Simulation summary

Crystal, Space group, Method, Remark, Result, experimental value
Ag2SnTe2S, Cmc21, r2SCAN+rVV10, "may be too low, without LO-TO splitting", highest phonon frequency 296 cm-1, -
Bi₂FeTiO₆, #1, r2SCAN+U, -, highest phonon frequency 687 cm-1; highest longitudinal phonon frequency at gamma 687 cm-1; mean phonon frequency 296 cm-1; Debye temperature of the mean phonon frequency 568 K; widest phonon gap 15 cm-1; zero point energy 55.1 meV/atom, -
PtGeS, #29, r2SCAN, -, highest phonon frequency 369 cm-1; mean phonon frequency 222 cm-1; Debye temperature of the mean phonon frequency 425 K; widest phonon gap 17 cm-1; zero point energy 41.2 meV/atom; isochoric specific heat at 298 K 0.224 J/(g K), -
aluminum antimonate, #109, r2SCAN, -, highest phonon frequency 834 cm-1; highest longitudinal phonon frequency at gamma 831 cm-1; mean phonon frequency 452 cm-1; Debye temperature of the mean phonon frequency 867 K; widest phonon gap 23 cm-1; zero point energy 84.1 meV/atom, -
Rb₂Te₂, #55, r2SCAN+rVV10, -, highest phonon frequency 165 cm-1; mean phonon frequency 76 cm-1; Debye temperature of the mean phonon frequency 145 K; widest phonon gap 42 cm-1; zero point energy 14.1 meV/atom; isochoric specific heat at 298 K 0.231 J/(g K), -
CaGe, Cmcm, r2SCAN, -, highest phonon frequency 226 cm-1; mean phonon frequency 153 cm-1; Debye temperature of the mean phonon frequency 293 K; widest phonon gap 6 cm-1; zero point energy 28.5 meV/atom; isochoric specific heat at 298 K 0.422 J/(g K), -
Ag₂InAlO₄, #164, r2SCAN, -, highest phonon frequency 740 cm-1; highest longitudinal phonon frequency at gamma 740 cm-1; mean phonon frequency 324 cm-1; Debye temperature of the mean phonon frequency 622 K; widest phonon gap 10 cm-1; zero point energy 60.3 meV/atom, -
TiS3, P21/m, r2SCAN+rVV10, -, highest phonon frequency 578 cm-1; mean phonon frequency 257 cm-1; Debye temperature of the mean phonon frequency 493 K; widest phonon gap 144 cm-1; zero point energy 47.8 meV/atom; isochoric specific heat at 298 K 0.600 J/(g K), -
NiFeTeO₆, #102, r2SCAN+U, "may be too low, without LO-TO splitting", highest phonon frequency 742 cm-1, -
Sr₂CaSnSe₄, #10, r2SCAN+rVV10, -, highest phonon frequency 227 cm-1; highest longitudinal phonon frequency at gamma 227 cm-1; mean phonon frequency 119 cm-1; Debye temperature of the mean phonon frequency 228 K; widest phonon gap 0 cm-1; zero point energy 22.1 meV/atom, -
3R-tantalum diselenide, #160, r2SCAN+rVV10, "may be too low, without LO-TO splitting", highest phonon frequency 269 cm-1, -
RbGaCr₂O₈, #12, r2SCAN, -, highest phonon frequency 1043 cm-1; highest longitudinal phonon frequency at gamma 1043 cm-1; mean phonon frequency 400 cm-1; Debye temperature of the mean phonon frequency 767 K; widest phonon gap 336 cm-1; zero point energy 74.3 meV/atom, -
BiMgIO₆, #149, r2SCAN, -, highest phonon frequency 746 cm-1; highest longitudinal phonon frequency at gamma 741 cm-1; mean phonon frequency 371 cm-1; Debye temperature of the mean phonon frequency 712 K; zero point energy 69.0 meV/atom, -
BaSr₂CrO₅, #140, r2SCAN+U, -, highest phonon frequency 792 cm-1; highest longitudinal phonon frequency at gamma 786 cm-1; mean phonon frequency 273 cm-1; Debye temperature of the mean phonon frequency 523 K; widest phonon gap 286 cm-1; zero point energy 50.7 meV/atom, -
ThCr2Si2-type LaPd₂As₂, -, r2SCAN, -, highest phonon frequency 232 cm-1; mean phonon frequency 116 cm-1; Debye temperature of the mean phonon frequency 223 K; widest phonon gap 25 cm-1; zero point energy 21.6 meV/atom; isochoric specific heat at 298 K 0.241 J/(g K), "Debye temperature = 261 K (ThCr2Si2 type, collapsed tetragonal, calorimetric)"
perovskite RbMnF3, Pm-3m, r2SCAN+U, -, highest phonon frequency 487 cm-1; highest longitudinal phonon frequency at gamma 460 cm-1; mean phonon frequency 197 cm-1; Debye temperature of the mean phonon frequency 378 K; widest phonon gap 33 cm-1; zero point energy 36.6 meV/atom, "Debye temperature = 375 K (300 K, from elastic constants)"
Ta₂VF₁₂, #2, r2SCAN+U+rVV10, -, highest phonon frequency 736 cm-1; highest longitudinal phonon frequency at gamma 731 cm-1; mean phonon frequency 302 cm-1; Debye temperature of the mean phonon frequency 579 K; widest phonon gap 125 cm-1; zero point energy 56.1 meV/atom, -
C₃H₉BF₃P, #11, r2SCAN+rVV10, -, highest phonon frequency 3149 cm-1; mean phonon frequency 1105 cm-1; Debye temperature of the mean phonon frequency 2120 K; widest phonon gap 1545 cm-1; zero point energy 205.5 meV/atom; isochoric specific heat at 298 K 1.27 J/(g K), -
NiBi₂, #12, r2SCAN+rVV10, -, highest phonon frequency 215 cm-1; mean phonon frequency 99 cm-1; Debye temperature of the mean phonon frequency 190 K; widest phonon gap 17 cm-1; zero point energy 18.5 meV/atom; isochoric specific heat at 298 K 0.153 J/(g K), -
Ba₂Cu₂AlF₁₂, #2, r2SCAN, "may be too low, without LO-TO splitting", highest phonon frequency 673 cm-1, -
CaCrF6, R-3, r2SCAN+U, -, highest phonon frequency 709 cm-1; highest longitudinal phonon frequency at gamma 709 cm-1; mean phonon frequency 293 cm-1; Debye temperature of the mean phonon frequency 562 K; widest phonon gap 76 cm-1; zero point energy 54.5 meV/atom, -
Ca3Ir(CN)3, P63/m, r2SCAN, -, highest phonon frequency 1817 cm-1; mean phonon frequency 442 cm-1; Debye temperature of the mean phonon frequency 848 K; widest phonon gap 1092 cm-1; zero point energy 82.2 meV/atom; isochoric specific heat at 298 K 0.471 J/(g K), -
LiUNbO₆, #14, r2SCAN, -, highest phonon frequency 935 cm-1; highest longitudinal phonon frequency at gamma 931 cm-1; mean phonon frequency 355 cm-1; Debye temperature of the mean phonon frequency 681 K; widest phonon gap 0 cm-1; zero point energy 66.1 meV/atom, -
CaYAgTe2Se, Cmcm, r2SCAN+rVV10, -, highest phonon frequency 208 cm-1; highest longitudinal phonon frequency at gamma 208 cm-1; mean phonon frequency 111 cm-1; Debye temperature of the mean phonon frequency 214 K; widest phonon gap 0 cm-1; zero point energy 20.7 meV/atom, -
hexagonal Mn₃Ge, #194, r2SCAN, -, highest phonon frequency 272 cm-1; mean phonon frequency 174 cm-1; Debye temperature of the mean phonon frequency 335 K; widest phonon gap 0 cm-1; zero point energy 32.4 meV/atom; isochoric specific heat at 298 K 0.395 J/(g K), -
In₂CrF₆, #2, r2SCAN+U, -, highest phonon frequency 588 cm-1; highest longitudinal phonon frequency at gamma 588 cm-1; mean phonon frequency 239 cm-1; Debye temperature of the mean phonon frequency 459 K; widest phonon gap 30 cm-1; zero point energy 44.5 meV/atom, -
Zr₃GeO, #63, r2SCAN, -, highest phonon frequency 448 cm-1; mean phonon frequency 217 cm-1; Debye temperature of the mean phonon frequency 416 K; widest phonon gap 60 cm-1; zero point energy 40.3 meV/atom; isochoric specific heat at 298 K 0.311 J/(g K), -
MgZnMn₂O₆, #146, r2SCAN+U, -, highest phonon frequency 722 cm-1; highest longitudinal phonon frequency at gamma 691 cm-1; mean phonon frequency 407 cm-1; Debye temperature of the mean phonon frequency 781 K; widest phonon gap 43 cm-1; zero point energy 75.7 meV/atom, -
BaSiS₃, #15, r2SCAN+rVV10, -, highest phonon frequency 642 cm-1; mean phonon frequency 232 cm-1; Debye temperature of the mean phonon frequency 446 K; widest phonon gap 99 cm-1; zero point energy 43.2 meV/atom; isochoric specific heat at 298 K 0.415 J/(g K), -
La₄AsP₂N, #63, r2SCAN+rVV10, "has imaginary modes; may be too low, without LO-TO splitting", highest phonon frequency 472 cm-1, -
MgZnO₂, #156, r2SCAN, -, highest phonon frequency 738 cm-1; highest longitudinal phonon frequency at gamma 737 cm-1; mean phonon frequency 345 cm-1; Debye temperature of the mean phonon frequency 662 K; widest phonon gap 0 cm-1; zero point energy 64.2 meV/atom, -
Y₂Se₂S, #63, r2SCAN, -, highest phonon frequency 337 cm-1; highest longitudinal phonon frequency at gamma 337 cm-1; mean phonon frequency 157 cm-1; Debye temperature of the mean phonon frequency 301 K; widest phonon gap 0 cm-1; zero point energy 29.2 meV/atom, -